Calculated properties

DFT-r2SCAN gives NiHf2S4 (Cm, #8) an energy above hull of 13 meV/atom, a cohesive energy of 5.70 eV/atom, a density of 6.80 g/cm³ and a formation energy with spin-orbit coupling of -1.530 eV/atom. DFT-r2SCAN predicts that La8Au2Ga (C2/m, #12) has a plasma frequency of 2.40 eV, a rms Fermi velocity of 2.87 ×10⁵ m/s, a resistivity times mean free path of 26.3 ×10⁻¹⁶ Ω m², a lowest plasma frequency of 2.03 eV, a highest plasma frequency of 2.62 eV and a resistivity times mean free path along best axis of 22.7 ×10⁻¹⁶ Ω m². DFT-PBEsol predicts that AuAgIn4 (P4/mmm, #123) has a density of 9.034 g/cm³, a mean distance to the nearest neighbour of 2.836 Å, a lattice constant a of 4.636 Å, a lattice constant c of 6.535 Å and a mean distance from the In site to its 10 nearest neighbours of 3.099 Å. r2SCAN+rVV10 predicts that Cd3TeSe2 (Fdd2) has a volume of 30.3 Å³/atom. DFT-r2SCAN predicts that zinc-blende CdTe (F-43m) (+1.5% shear strain between [110] and [001]) has a mean distance to the nearest neighbour of 2.836 Å, a shortest distance from Te to its first shell of neighbours of 2.836 Å and a longest distance from Te to its first shell of neighbours of 2.844 Å. DFT-r2SCAN predicts that SrScAl4 (F-43m, #216) has an elastic constant (C11) of 129 GPa, an elastic constant (C12) of 39.2 GPa and an elastic constant (C44) of 45.4 GPa. the spin-polarised Bethe-Salpeter equation (on G0W0's levels from HSE06) gives Li3MnAl3O8 (R-3m, #166) an energy of the lowest d-d exciton by the Bethe-Salpeter equation of 3.55 eV. DFT-r2SCAN gives Sr4Pd2Ga3 (C2/m, #12) an interband ε2 (3 eV) of 5.2 and an interband ε2 (5 eV) of 3.9. DFT-HSE06 predicts that PrAs2 (P2_1/c, #14) (remark: 4f levels left out) has a calculated least direct gap of 1.08 eV. r2SCAN+rVV10 gives SrMnBi2 (I4/mmm, #139) a sizes of spin moments (with spin-orbit coupling, Mn) of 4.26 μB. DFT-HSE06 gives LiY5S8 (I-4, #82) a calculated least direct gap of 2.92 eV and a calculated band gap with spin-orbit coupling of 2.88 eV. DFT-HSE06 predicts that a cerium-on-titanium substitution in anatase TiO2 has a transition level above valence band (+1/0) of 0.78 eV and a transition level below conduction band (+1/0) of 2.89 eV.